Compound	Space group	Functional	Result
In2Ga2GeO5N2	P63mc	HSE06	calculated E_gap 2.5 eV
TiNbGe	P4/nmm	r2SCAN	wavelength of the dip in R(λ) 580 nm; R at the reflectance dip 50 %